Cu3AsSe4 in P-43m, -3% uniaxial strain along [001] by DFT-r2SCAN => volume per atom 21 Å3/atom
silicon(IV) sulfide in P2₁/c, #14, Cl-on-S substitution, Wyckoff position 4e (0.25, 0.14, 0.49), at the chemical potential limit most favorable to the defect by r2SCAN+rVV10 with HSE06 band edges (remark: further charges may be stable) => defect formation energy at mid-gap 1.32 eV